First-principles data

When the vacancy-Cl pair (V(Cu)–Cl(O)) in cuprite (cuprous oxide) is calculated with HSE, the transition level above valence band (0/-1) is 1.91 eV and the transition level below conduction band (0/-1) is 0.12 eV.
When a substitutional Pt dopant in silicon (Si) is calculated with HSE, the transition level above valence band (+2/+1) is 0.05 eV, the transition level below conduction band (+2/+1) is 1.09 eV, the transition level above valence band (+1/0) is 0.38 eV, the transition level below conduction band (+1/0) is 0.76 eV, the transition level above valence band (0/-1) is 0.84 eV and the transition level below conduction band (0/-1) is 0.30 eV. As measured, Si (Fd-3m) has a defect level above the valence band of 0.08 eV (for Pt, double donor, substitutional), a defect level above the valence band of 0.09 eV (single crystal, for Pt, double donor, +/++, substitutional, DLTS), a defect level above the valence band of 0.32 eV (for Pt, donor, deep), a defect level below the conduction band of 0.85 eV (for Pt, donor) and a defect level above the valence band of 0.42 eV (for Pt, acceptor). As measured, Si (diamond, Fd-3m) has a defect level below the conduction band of 0.25 eV (for Pt, acceptor).
When a native O interstitial in delafossite CuO2Y [R-3m] is calculated with HSE, the transition level above valence band (0/-1) is 1.91 eV, the transition level below conduction band (0/-1) is 2.00 eV, the transition level above valence band (-1/-2) is 2.57 eV and the transition level below conduction band (-1/-2) is 1.34 eV.
We ran DD-RSH-CAM on a P-on-Ga antisite in ordered GaAs0.75P0.25 [P-43m] and found that its transition level above valence band (+2/+1) is 0.86 eV, its transition level below conduction band (+2/+1) is 0.95 eV, its transition level above valence band (+1/0) is 1.08 eV, its transition level below conduction band (+1/0) is 0.74 eV, its transition level above valence band (0/-1) is 1.80 eV and its transition level below conduction band (0/-1) is 0.02 eV.